First-principles data

Task: estimate the r²SCAN, from the Fermi surface result for YZrNi2 (#11).
Answer: directionally averaged Drude plasma energy 3.18 eV